compound & symmetry & theory & remark & result \\
\hline
YbAl₃CmO₇ & Cmm2 & r2SCAN & - & conventional cell volume (48 atoms) 613.0 Å³; volume per atom 12.77 Å³ \\
Cu2ZnSiS4 & Pc & r2SCAN & - & conventional cell volume (Z = 2) 286.9 Å³ \\
thallium monoselenide & I4/mcm & PBE & - & conventional cell volume 492.0 Å³; number of formula units Z 8 \\
MgCd₂Se₂Te & Cm & PET-OMAD-S (machine-learned potential) & - & conventional cell volume 353.3 Å³; number of formula units Z 2 \\
PtNi₃Si₂ & P-6m2 & WC & - & conventional cell volume (Z = 1) 71.46 Å³ \\
Mg₆SeS₅ & P31m & PBEsol & - & conventional cell volume (Z = 1) 277.0 Å³ \\
tungsten trioxide & Pbcn & PBEsol & - & conventional cell volume (Z = 8) 437.8 Å³; volume per atom 13.68 Å³ \\
Y2Ir2Li & Immm & r2SCAN & - & conventional cell volume (Z = 2) 198.7 Å³ \\
VSbO₅ & C2/c & r²SCAN+rVV10 & - & conventional cell volume (28 atoms) 373.0 Å³; volume per atom 13.32 Å³ \\
BaCaSn₂Sb₄ & Pm & r2SCAN & - & conventional cell volume 270.8 Å³; number of atoms in the cell 8 \\
C₂N₂S₃ & Pnma & optPBE-vdW & - & conventional cell volume (Z = 4) 559.8 Å³ \\
Mo₂Fe & Fmmm & r2SCAN & doubtful: the cells may differ in a second way, such as a distortion that only some of them made, so their differences needn't come from the stated change & conventional cell volume 165.9 Å³; number of formula units Z 4; volume per atom 13.82 Å³ \\
SrCuOS & Pmmm & SevenNet-0 (machine-learned potential) & - & conventional cell volume (Z = 1) 70.72 Å³; volume per atom 17.68 Å³ \\
Rb₂Li₂TiTe₄ & P4₂/mcm & r²SCAN+rVV10 & - & conventional cell volume (Z = 2) 608.4 Å³ \\
orthorhombic tin monosulfide & Pnma & rev-vdW-DF2 & - & conventional cell volume 196.5 Å³; number of atoms in the cell 8 \\
magnesium tin nitride & P3m1 & PET-OMat-S (machine-learned potential) & - & conventional cell volume 57.82 Å³; number of atoms in the cell 4 \\
Sc₂OS₂ & P4/nmm & r²SCAN+D3(BJ) & - & conventional cell volume 170.7 Å³; number of formula units Z 2 \\
Ti₃Pd₄ & I4/mmm & PBEsol & - & conventional cell volume 212.2 Å³; number of atoms in the cell 14; volume per atom 15.16 Å³ \\
AlB₃N₃As & Pmm2 & PBE+D3(BJ) & - & conventional cell volume (8 atoms) 93.37 Å³ \\
In₅Ga₂SbAs₆ & R3m & GFN1-xTB (tight binding) & - & conventional cell volume (hexagonal axes) 1146 Å³; number of atoms in the cell 42 \\
SrPd₂SiSb & I4mm & r²SCAN+SOC & - & conventional cell volume (Z = 2) 209.2 Å³ \\
Co₂HfSi₂ & Fmmm & SevenNet-l3i5 (machine-learned potential) & - & conventional cell volume 267.8 Å³; number of atoms in the cell 20; volume per atom 13.39 Å³ \\
PtSi₂ & Pnnm & PBEsol & - & conventional cell volume 94.53 Å³; number of formula units Z 2 \\
MoZn₅ & P-62m & HISS & - & conventional cell volume 86.54 Å³; number of formula units Z 1 \\